We ran DFT-PBE on Sr5I2O12 (space group R-3) (no spin) and found that its density is 5.13 g/cm³ and its atomization energy per atom is 4.35 eV atom⁻¹.
We ran DFT-PBE on CaAgSb (space group Pnma) and found that its density is 5.89 g/cm³, its energy above the lowest-energy combination of other phases is 8 meV/atom, its atomization energy per atom is 3.08 eV atom⁻¹ and its total density of states (TDOS) at E<sub>F</sub> is 0.015 per eV per atom.
We ran r2SCAN+rVV10 on Li4Si7O16 (space group Fmm2) and found that its density is 2.16 g/cm³ and its atomization energy per atom is 6.05 eV atom⁻¹.
We ran DFT-r2SCAN on TiEu<sub>2</sub>N<sub>3</sub>H (space group Immm, orthorhombic) and found that its density is 7.36 g/cm³, its energy above the lowest-energy combination of other phases is 165 meV/atom, its atomization energy per atom is 4.83 eV atom⁻¹ and its total density of states (TDOS) at E<sub>F</sub> is 0.69 per eV per atom.
We ran DFT-r2SCAN on KScMo<sub>2</sub>O<sub>8</sub> (potassium scandium molybdate) (space group P-3m1, trigonal) and found that its density is 3.22 g/cm³, its energy above the lowest-energy combination of other phases is -12 meV/atom and its atomization energy per atom is 5.82 eV atom⁻¹. Experiment gives it a density of 3.22 g/cm³ (directly measured density).
We ran DFT-r2SCAN on GaAuHg<sub>2</sub>O<sub>4</sub> (space group P2/m, monoclinic) and found that its density is 10.13 g/cm³, its energy above the lowest-energy combination of other phases is 146 meV/atom, its atomization energy per atom is 3.05 eV atom⁻¹ and its total density of states (TDOS) at E<sub>F</sub> is 0.055 per eV per atom.
We ran DFT-r2SCAN on Pb<sub>3</sub>PdBa (space group I4mm, tetragonal) and found that its density is 9.56 g/cm³, its atomization energy per atom is 3.48 eV atom⁻¹ and its total density of states (TDOS) at E<sub>F</sub> is 0.35 per eV per atom.
We ran DFT-r2SCAN on Ni<sub>3</sub>Mn<sub>2</sub>Si (space group P6<sub>3</sub>/mmc, hexagonal) and found that its density is 7.29 g/cm³, its atomization energy per atom is 4.62 eV atom⁻¹ and its total density of states (TDOS) at E<sub>F</sub> is 0.547 per eV per atom.